amorphous bismuth tantalum oxide (Ta/(Bi+Ta) = 0.39); r²SCAN+rVV10 (remark: a learned potential made the glass); mean Born charge (Bi) 4.25 e; mean Born charge (O) -2.62 e; mean Born charge (Ta) 5.98 e